DFT results

| compound | symmetry | case | theory | result |
|---|---|---|---|---|
| Rb2PtSi2 | P-3m1 | - | SevenNet-l3i5+D3(BJ) (machine-learned potential) | atomic volume 39.2 Å³ per atom |
| MnBiSbTe4 | R3m | atomically thin sheet, 2-layer slab | LDA | cleaving energy 0.27 J/m² |